According to HSE06+SOC, n-type carriers in Mg6ZrO8 [Fm-3m, #225] has a thermoelectric power (TEP) at 600 K with doping of 1e+18 per cubic centimetre of -468 uV/K, a thermoelectric power (TEP) at 600 K with doping of 1e+19 per cubic centimetre of -275 uV/K and a thermoelectric power (TEP) at 600 K with doping of 1e+20 per cubic centimetre of -121 uV/K. According to HSE06+SOC, mobile holes (h⁺) in Ba2Mg2As2O [C2/m, #12] has a thermoelectric power (TEP) at 600 K with doping of 1e+18 per cubic centimetre of 684 uV/K, a thermoelectric power (TEP) at 600 K with doping of 1e+19 per cubic centimetre of 486 uV/K, a thermoelectric power (TEP) at 600 K with doping of 1e+20 per cubic centimetre of 290 uV/K and a thermoelectric power (TEP) at 600 K with doping of 1e+21 per cubic centimetre of 111 uV/K.